First-principles data

[r2SCAN meta-GGA] UAu2Sn (I4/mmm): distance to the convex hull = 0.0 meV atom⁻¹, cohesive energy Ec = 4.33 eV/atom, DOS at the Fermi level = 0.42 per eV per atom, bare Sommerfeld coefficient = 4.00 mJ/(mol K²), crystal density = 14.03 g/cc, heat of formation with spin-orbit effects included = -0.426 eV/atom
[r²SCAN, harmonic] MgGeO3 (R3c): upper-to-lower edge frequency ratio of the lowest phonon band gap (r2SCAN, 1 if no gap) = 1.07, r2SCAN ZPE = 78.4 meV atom⁻¹, r2SCAN vibrational entropy at 298 K = 69.5 J/(mol K) [experiment: MgGeO3 (phase not stated): standard entropy 70.5 J/(mol K) (298 K)]